formula & symmetry & theory & result \\
\hline
bismuth oxyselenide & C2/m & HSE06+D3 & unit cell volume (Z = 4) 394.2 Å³ \\
Mg4SiGeO8 & Pmc21 & DFT (r2SCAN) & unit cell volume 295.5 Å³; number of formula units Z 2 \\
BaMgH3Cl & Pnma & r2SCAN0 & unit cell volume 435.8 Å³; number of atoms in the cell 24 \\
Pb2SiS4 & P21/m & DFT (PBEsol) & unit cell volume (14 atoms) 330.6 Å³ \\